First-principles data

## PtIrGeSi (space group P2_1/m)
DFT-PBE results
unit cell volume (8 atoms): 125.7 Å³